HSE06 hybrid DFT run on CdZn2Fe9 (No. 65) (remark: doubtful: it includes the strain energy of another functional's geometry) finished: enthalpy of mixing ΔH_mix from the P4/mmm end members Fe3Zn and Fe3Cd = 90.32 meV atom⁻¹